DFT results

crystal & symmetry & case & theory & remark & result \\
\hline
SrLi2GeS4 & I-42m, no. 121 & - & DFT (r2SCAN) & - & dimensionless Fröhlich coupling strength for electrons 1.45; electron-polaron binding energy Eb 55 meV; electron effective mass including polaronic renormalisation 0.59 m_0; Fröhlich electron-phonon coupling parameter for holes 2.04; E_bind of the hole polaron 78 meV; polaron effective mass mp* (holes) 1.3 m_0 \\
TiSn7O16 & Immm & (110) surface, ending in 4 O over TiSn3, from the bulk band edges & hybrid DFT (HSE06) & - & conduction band minimum below the vacuum level 5.66 eV \\
uranyl metaborate & C2, no. 5 & ultrathin sheet, 3L & r2SCAN+D3(BJ) & - & cleavage energy Ecl 0.39 J/m^2 \\
PdSi on Si(001), with segregated P & - & - & r2SCAN with HSE06 band edges & this method failed its lab check & ΦBn 0.34 eV; ΦBp 0.78 eV \\